1. BaYCu2Ge2 (space group P-3m1): PBEsol formation energy from the elements -0.58 eV per atom
2. TiCoB2 (space group P2_1/c): LDA (remark: doubtful: it includes the strain energy of another functional's geometry) formation energy from the elements -0.62 eV per atom
3. PbLaO (space group P4/nmm): r2SCAN formation energy from the elements -2.35 eV per atom
4. C18H8S6 (space group P2_1/c): r2SCAN+rVV10 formation energy from the elements 0.15 eV per atom
5. Li4RhF7 (space group F-43m): r2SCAN formation energy from the elements -2.70 eV per atom
6. ZnSnSbBi (space group R3m): PBEsol formation energy from the elements 0.08 eV per atom
7. KBaB5O9 (space group P2_1/c): r2SCAN0 formation energy from the elements -2.79 eV per atom
8. MgPb3Sn2Se6 (space group P3m1): LDA (remark: doubtful: it includes the strain energy of another functional's geometry) formation energy from the elements -0.58 eV per atom
9. ordered Hg0.2Cd0.6Zn0.2Te (space group R3m): PET-OMat-S (machine-learned potential) formation energy from the elements -0.39 eV per atom
10. AuTl5Sb2 (space group R-3m): r2SCAN+rVV10 formation energy from the elements -0.02 eV per atom
11. TiTa3 (space group P4/mmm): r2SCAN formation energy from the elements 0.06 eV per atom
12. ordered Ga0.25Al0.75P0.75As0.25 (space group R3m): LAK formation energy from the elements -0.66 eV per atom
13. Ca6InSi2 (space group Immm): r2SCAN formation energy from the elements -0.47 eV per atom
14. SrCa3Bi6 (space group C2): PBEsol formation energy from the elements -0.67 eV per atom
15. InSnSb (space group I4mm): LDA (remark: doubtful: it includes the strain energy of another functional's geometry) formation energy from the elements 0.07 eV per atom
16. ZrCoNiZn (space group F-43m): r2SCAN formation energy from the elements -0.33 eV per atom
17. Zn0.267Mg0.733SiAs2 (space group I-42d), disordered solid solution: r2SCAN formation energy from the elements -0.38 eV per atom
18. La2Ir12P7 (space group P-6): r2SCAN formation energy from the elements -0.68 eV per atom
19. TmSc4Ag5 (space group P4/mmm): r2SCAN formation energy from the elements -0.28 eV per atom
20. ZrMn4Ni15 (space group P4/mmm): r2SCAN formation energy from the elements -0.23 eV per atom
21. SrCoP (space group P2_13): r2SCAN formation energy from the elements -0.74 eV per atom
22. LaAuCu2 (space group Amm2): optB88-vdW (remark: doubtful: it includes the strain energy of another functional's geometry) formation energy from the elements -0.44 eV per atom
23. Rb2CaPu3O12 (space group P-1): r2SCAN+U formation energy from the elements -2.53 eV per atom
24. Hf3PtN (space group Cmcm): r2SCAN formation energy from the elements -1.37 eV per atom